C5N4 [R3c]
functional: PBEsol+D3(BJ)
volume of the conventional unit cell (hexagonal axes, 54 atoms): 738.6 Å³

CoPdSi4 [R-3m]
functional: DFT (LDA)
volume of the conventional unit cell (hexagonal axes): 247.8 Å³
number of atoms in the cell: 18